DFT results

With DFT (r2SCAN), we obtain for Mg$_5$HfPd$_4$ in P4/mmm, no. 123 an E$_f$ of -0.53 eV per atom.
With DFT (r2SCAN), we obtain for K$_2$NaIrO$_6$ in Fm$\bar{3}$m, no. 225 an E$_f$ of -1.12 eV per atom.
With r2SCAN+rVV10, we obtain for NpPuBr$_5$ in P2$_1$/m, no. 11 an E$_f$ of -1.90 eV per atom.
Calculations on NbSi2 in C222 with DFT (r2SCAN) yield an E$_f$ of -0.50 eV per atom. Experiment gives NbSi2 (P6222) a formation enthalpy of -32.1 kcal/mol (298 K).
Calculations on Sr$_2$ZnSb$_2$ in Cmc2$_1$, no. 36 with MACE-MPA-0 (machine-learned potential) yield an E$_f$ of -0.81 eV per atom.
Calculations on Rb$_2$KIrBr$_6$ in Fm$\bar{3}$m, no. 225 with r2SCAN+rVV10 yield an E$_f$ of -1.31 eV per atom.
Calculations on CaYCu$_2$Ga$_4$ in Amm2, no. 38 with SevenNet-0 (machine-learned potential) yield an E$_f$ of -0.48 eV per atom.
Calculations on Ag3Cu4 in I4/mmm with MACE-MPA-0 (machine-learned potential) yield an E$_f$ of 0.05 eV per atom.
Calculations on KNa$_2$SbO$_4$ in I$\bar{4}$2m, no. 121 with DFT-PBEsol yield an E$_f$ of -1.61 eV per atom.
With r2SCAN+rVV10, we obtain for CuCoSe2 in I-42d an E$_f$ of -0.22 eV per atom.
Calculations on AlCoNiCu in Pmmm, no. 47 with DFT-PBEsol yield an E$_f$ of -0.27 eV per atom.
Calculations on MgBeSb$_4$ in F222, no. 22 with r2SCAN+rVV10 yield an E$_f$ of -0.01 eV per atom.